First-principles data

Compound	Space group	Case	Theory	Remark	Result
BaBi2O4	C2/m	wavelength: 280, thickness: 1000, diameter: 30, bias: 2, gap: HSE06, bands: semilocal	AMSET (on r2SCAN's bands)	-	mobility of electrons in the photodiode 31.5 cm²/(V s); mobility of holes in the photodiode 3.1 cm²/(V s)
wurtzite AlN	P63mc	wavelength: 193, thickness: 2000, diameter: 80, bias: 5, gap: HSE06, bands: semilocal	AMSET (on r2SCAN's bands)	-	mobility of electrons in the photodiode 815.2 cm²/(V s); mobility of holes in the photodiode 83.7 cm²/(V s)
PbSn3O8	P2	wavelength: 355, thickness: 2000, diameter: 50, bias: 3, gap: HSE06, bands: semilocal, hole mobility: 12.7	AMSET (on r2SCAN's bands)	with an input set by hand	mobility of electrons in the photodiode 327.5 cm²/(V s)
HfW2O8	C2/c	wavelength: 193, thickness: 1200, diameter: 40, bias: 3, gap: HSE06, bands: semilocal	AMSET (on r2SCAN's bands)	-	mobility of electrons in the photodiode 8.3 cm²/(V s); mobility of holes in the photodiode 4.9 cm²/(V s)
CaCu2O4	I4_1/a	wavelength: 670, thickness: 2500, diameter: 30, bias: 5, gap: HSE06, bands: semilocal	AMSET (on r2SCAN's bands)	-	mobility of electrons in the photodiode 18.1 cm²/(V s); mobility of holes in the photodiode 4.8 cm²/(V s)